## IrOsO$_4$ (I4$_1$md), plane: (0 0 1), along: 1 0 0
r²SCAN results
ideal shear strength of the (001) planes along a: 31.3 GPa
shear strain at the peak stress: 28 %